Simulation summary

DFT (PBE) run on trigonal diyttrium tritelluride (Y2Te3) (P-3m1) finished: magnetization M = 0.00 μ_B/atom
DFT (r2SCAN) run on monoclinic TaHfBiO6 (Pc) finished: theoretical density = 9.41 g/cm^3, E_hull (compound itself excluded from the hull) = 55 meV per atom, cohesion energy = 6.57 eV per atom